crystal; space group; functional; remark; ΔE_mix vs. R-3m NaYS2 and R-3m NaYSe2 [meV/atom]
NaYSeS; Cm; TPSS; doubtful: it includes the strain energy of another functional's geometry; 5.554